r2SCAN+rVV10 gives amorphous In54Sn40Si6 oxide (remark: a learned potential made the glass) a Cahill-Pohl minimum thermal conductivity at 300 K of 0.91 W/(m K), a Cahill-Pohl minimum thermal conductivity at high temperature of 1.0 W/(m K), a longitudinal speed of sound of 5.09 km/s and a transverse speed of sound of 2.53 km/s.
r2SCAN+rVV10 predicts that (SiO2)0.9(MgO)0.1 glass (remark: a learned potential made the glass) has a Cahill-Pohl minimum thermal conductivity at 300 K of 1.1 W/(m K), a Cahill-Pohl minimum thermal conductivity at high temperature of 1.3 W/(m K), a longitudinal speed of sound of 6.04 km/s and a transverse speed of sound of 3.64 km/s.
r2SCAN+rVV10 predicts that SiO0.781N0.813 glass (remark: a learned potential made the glass) has a Cahill-Pohl minimum thermal conductivity at 300 K of 1.4 W/(m K), a Cahill-Pohl minimum thermal conductivity at high temperature of 1.9 W/(m K), a longitudinal speed of sound of 8.15 km/s and a transverse speed of sound of 4.82 km/s.
r2SCAN+rVV10 gives Si0.89La0.11O1.391N0.37 glass (remark: a learned potential made the glass) a Cahill-Pohl minimum thermal conductivity at 300 K of 1.1 W/(m K), a Cahill-Pohl minimum thermal conductivity at high temperature of 1.3 W/(m K), a longitudinal speed of sound of 6.06 km/s and a transverse speed of sound of 3.54 km/s.